Simulation summary

r2SCAN+rVV10 run on Ca2MgSnCl8 (P2/m) finished: me* = 1.10 mₑ
r2SCAN run on Mg₂Cd₃SSe₄ (R3m) finished: me* = 0.15 mₑ